DFT results

1. Cd₂MgSTe₂ (space group P3m1, no. 156): DFT (r2SCAN) unit-cell volume (6 atoms) 187.6 Å³
2. Ga₂Al₂SbAs₃ (space group Pm, no. 6): DFT (PBE) volume of the unit cell 200.9 Å³, number of formula units Z 1, volume per atom 25.11 Å³
3. tetragonal zircon BiVO₄: HSEsol unit-cell volume 334.3 Å³, number of formula units Z 4
4. TiNbRu₄Al₂ (space group R-3m, no. 166): DFT (PBEsol) cell volume V (hexagonal axes) 336.5 Å³, number of atoms in the cell 24